When undoped Ag2HgSnS4 (wurtzite-stannite, Pmn21) is measured, the band gap is 1.32 eV. We ran HSE on a vanadium-on-tin substitution in wurtzite-stannite Ag2HgSnS4 (1 in 4) and found that its calculated widest gap near the Fermi level is 1.392 eV, its calculated gap between filled and empty levels is 1.392 eV, its net spin moment of the cell is 1 μB and its largest spin moment on one atom is 1.039 μB.

We ran HSE on a neutral Si vacancy in Sn2GeSiO8 in P2/m (48-atom cell) and found that its calculated widest gap near the Fermi level is 1.671 eV, its net spin moment of the cell is 4 μB and its largest spin moment on one atom is 0.660 μB.